Calculated properties

Ca3MnO2(OH)5 (P-1, no. 2)
functional: r²SCAN+U+rVV10
density: 2.79 g/cm3